Task: estimate the DFT-r2SCAN result for CsNa₂Li₄B₇O₁₄ (P1̄, no. 2).
Answer: elastic constant C24 -13.8 GPa, elastic constant C25 -4.3 GPa, elastic constant C26 -1.5 GPa, elastic constant C34 1.3 GPa, elastic constant C35 5.3 GPa and elastic constant C36 -5.2 GPa

Q: What does r2SCAN+rVV10 give for KCaCuCl4 (P21/m)?
A: The valence-band separation Ev1 − Ev2 is 0.03 eV.

Q: What does r2SCAN+SOC give for K₂NiVS₄ (Fddd, no. 70)?
A: The orbital moment μL of Ni for b-axis magnetisation is 0.033 μB, the orbital moment μL of V for b-axis magnetisation is -0.003 μB, the orbital magnetic moment of nickel with spins along the a axis is 0.050 μB and the orbital magnetic moment of vanadium with spins along the a axis is -0.008 μB.

Task: estimate the DFT-r2SCAN result for Ba₂CrPaS₆ (P2₁/c, no. 14).
Answer: energy above the hull (EAH) 0.0 meV per atom, cohesion energy 5.11 eV per atom, density 5.07 g/cm³ and formation energy with SOC -1.950 eV per atom

Task: estimate the DFT-r2SCAN result for MgRu₂O₅ (Cm, no. 8).
Answer: formation energy from the elements -1.4 eV per atom

Q: What does r2SCAN+rVV10 give for a tetragonal BaNb₄O₆ (001)/indium monoselenide (0001) (P6₃/mmc) stack?
A: The shortest distance across the interface is 3.23 Å and the interfacial dipole shift is -2.95 eV.

Task: estimate the r2SCAN+rVV10 result for BaGa2Sb2 (R-3m).
Answer: asymmetry parameter of the electric field gradient at Sb 0.00, modulus of the antimony nuclear quadrupole coupling e²Qq/h 213 MHz and highest ν_NQR(Sb) 64.0 MHz

Q: What does DFT-r2SCAN give for baryte (barium sulphate)?
A: The formation energy from the elements is -2.5 eV per atom.
Experiment gives BaSO4 (Pnma) a formation enthalpy of -1465 kJ/mol (barite, 298 K).

Task: estimate the DFT-r2SCAN result for CaAgIn (P6̄2m, no. 189).
Answer: calculated energy band gap 0.0 eV

Task: estimate the band alignment (HSE06, as a correction to r2SCAN) result for the (011) surface plane of Ho₃TaO₇ (C222₁, no. 20) (remark: 4f levels left out).
Answer: barrier height for electron injection from InP (HSE06) 2.04 eV, hole barrier height Φh from InP (HSE06) 1.72 eV and HSE06 limiting barrier height from InP at the most stable surface 1.72 eV

Q: What does r2SCAN+SOC give for holes in Sc2(CN2)3 (C2/m)?
A: The peak relaxation-time-normalized power factor at 300 K is 8.5 ×10¹⁰ W/(m K² s), the peak relaxation-time-normalized power factor at 600 K is 17 ×10¹⁰ W/(m K² s) and the peak relaxation-time-normalized power factor at 900 K is 26 ×10¹⁰ W/(m K² s).

Task: estimate the DFT-r2SCAN result for V₂Ni₄Pt₃ (C2/m, no. 12).
Answer: V 3d PDOS at EF (states/eV/V atom) 0.91, Ni 3d PDOS at EF (states/eV/Ni atom) 0.74 and Pt 5d PDOS at EF (states/eV/Pt atom) 0.48

Task: estimate the DFT-r2SCAN result for Nb2MoIr (P4/mmm).
Answer: unscreened free-electron (Drude) plasma energy 5.81 eV, lowest unscreened intraband plasma energy over electric-field directions 5.54 eV, lowest plasmon energy 11.81 eV, plasmonic FOM (−Re ε/Im ε) at 633 nm 0.28, αs (opaque sample) 35 % and visible light transmittance of a 10 nm film 13 %

Task: estimate the r2SCAN+rVV10 result for P63/mmc Hf3Al3C5(0001) on R-3m TlBiTe2(0001) (remark: this method failed a lab check: work of separation).
Answer: W_sep 1.14 J/m²

Task: estimate the DFT-r2SCAN result for LaIr (Cmcm, no. 63).
Answer: density of states within about 0.2 eV of the Fermi energy 0.241 states/eV per atom, average vF 2.829 10⁵ m/s, unscreened plasma energy averaged over polarisation directions 2.027 eV and orientationally averaged ρλ figure of merit 64.32 10⁻¹⁶ Ω m²

Q: What does DFT-r2SCAN give for RuRh (P-3m1) (+1% uniaxial strain along [11-20])?
A: The calculated energy band gap is 0.0 eV.

Q: What does DFT-PBEsol give for Sc3GeSe2 (Immm) (-1.5% uniaxial strain along [100]) (remark: without LO-TO splitting)?
A: The ω_max(Γ) is 267 1/cm.

Task: estimate the r2SCAN+rVV10 result for Bi on the P site (4-fold site) in CaBe2Ge2-type ThCo₂P₂ (1 in 12) (remark: doubtful: it includes the strain energy of another functional's geometry).
Answer: substitution energy 4.0 eV

Q: What does r2SCAN+rVV10 with HSE06 band edges give for tetragonal AlInAs₂ (112) [zincblende (110)] with a cubic cadmium selenide (110) overlayer, lattice match 2 (remark: not checked against measurements)?
A: The valence band offset ΔEv (positive if lower in AlInAs₂) is -0.79 eV and the conduction band offset ΔEc (positive if lower in AlInAs₂) is -0.80 eV.

Q: What does DFT-r2SCAN give for InGaS2 (I4/mcm)?
A: The bulk/shear modulus ratio is 1.48, the longitudinal acoustic velocity is 4.08 km/s, the transverse wave speed cT is 2.43 km/s, the Debye velocity is 2.69 km/s, the ΘD is 282 K and the theoretical minimum κL is 0.62 W/mK.

Q: What does DFT-r2SCAN give for NASICON-type KSn₂(PO₄)₃ (at 600 K)?
A: The lattice thermal conductivity κL is 1.1 W/mK, the phonon thermal conductivity of the isotopically pure crystal is 1.1 W/mK, the lattice thermal conductivity κL for 100 nm grains is 1.1 W/mK, the thermal diffusivity of the lattice is 0.41 mm²/s, the isochoric heat capacity per unit volume is 2.70 MJ/(m³ K) and the heat-capacity-weighted mean anharmonic linewidth relative to frequency (%) is 7.6.

Task: estimate the DFT-r2SCAN result for AgGaGeS4 (I-4).
Answer: volume 23 Å³ per atom

Q: What does SCAN give for PtPb2 (Fm-3m)?
A: The volume is 25 Å³ per atom.

Q: What does DFT (LDA) give for SiSn (P6₃mc, no. 186) (+3% biaxial strain in the (0001) plane)?
A: The softest optical mode frequency at q = 0 (negative if unstable) is 46.60 1/cm.

Task: estimate the DFT-r2SCAN result for YIr₂Si₂ (P4/nmm, no. 129).
Answer: unscreened free-electron (Drude) plasma energy 4.09 eV, lowest unscreened intraband plasma energy over electric-field directions 2.30 eV, lowest plasmon energy 20.20 eV, plasmonic FOM (−Re ε/Im ε) at 633 nm 0.05, αs (opaque sample) 45 % and visible light transmittance of a 10 nm film 30 %

Task: estimate the r2SCAN+rVV10 result for SrZnSbI (R-3m).
Answer: formation energy from the elements -1.1 eV per atom

Task: estimate the r2SCAN+rVV10 result for the 119Sn Mössbauer spectrum of Sn4AsTe7 (P-3m1).
Answer: average isomer shift relative to CaSnO₃ or SnO₂ 2.70 mm/s

Task: estimate the Stillinger-Weber (force field) result for Cd3ZnSe3Te (Cm) (at 4.5 GPa).
Answer: softest optical mode frequency at q = 0 (negative if unstable) 65.83 1/cm

Task: estimate the DFT-r2SCAN result for Pd₂Ge (I4/mmm, no. 139).
Answer: Pd 4d PDOS at EF (states/eV/Pd atom) 0.17, Ge 4s PDOS at EF (states/eV/Ge atom) 0.049 and Ge 4p PDOS at EF (states/eV/Ge atom) 0.38

Task: estimate the DFT-r2SCAN result for AgIn₂Ga (P4/mmm, no. 123).
Answer: elastic constant C11 72.6 GPa, elastic constant C12 52.1 GPa, elastic constant C13 44.8 GPa, elastic constant C33 95.3 GPa, elastic constant C44 10.8 GPa and elastic constant C66 16.0 GPa

Task: estimate the DFT-r2SCAN result for LiSiON (Pca21).
Answer: Si 3p orbital occupancy per atom 1.1, barycentre of the filled part of the Si 3p band referenced to the valence band edge Ev -4.21 eV, O 2p orbital occupancy per atom 5.3, barycentre of the filled part of the O 2p band referenced to the valence band edge Ev -2.12 eV, N 2p orbital occupancy per atom 4.6 and barycentre of the filled part of the N 2p band referenced to the valence band edge Ev -3.14 eV

Task: estimate the DFT-r2SCAN result for TiFeGa₂ (P4/mmm, no. 123).
Answer: net magnetic moment μ 0.0 μB/atom